{"formula": "inverse Heusler Mn2CoGe", "xc": "LDA", "unit-cell volume (16 atoms) [Å³]": 174.3}
{"formula": "Pb2SiC", "sg": "No. 187", "xc": "rev-vdW-DF2", "unit-cell volume [Å³]": 110.5, "number of formula units Z": 1}
{"formula": "In2AlGa5P6Sb2", "sg": "No. 8", "xc": "r2SCAN", "unit-cell volume [Å³]": 759.3, "number of formula units Z": 2}
{"formula": "Ti2RhNi", "sg": "P4/mmm", "xc": "PET-OMat-S (machine-learned potential)", "unit-cell volume (4 atoms) [Å³]": 57.01}
{"formula": "LiSn4Se4S4", "sg": "No. 216", "xc": "r2SCAN", "unit-cell volume (52 atoms) [Å³]": 1253, "volume per atom [Å³]": 24.09}
{"formula": "CrPd3", "sg": "I4/mmm", "xc": "r2SCAN", "remark": "doubtful", "unit-cell volume [Å³]": 237.5, "number of formula units Z": 4}
{"formula": "Ba2GeTe2Se2", "sg": "No. 11", "xc": "r²SCAN+rVV10", "unit-cell volume [Å³]": 474.6, "number of formula units Z": 2}
{"formula": "Mg2Y2Rh4SnSi3", "sg": "No. 1", "xc": "MACE-MPA-0 (machine-learned potential)", "unit-cell volume (12 atoms) [Å³]": 214.1}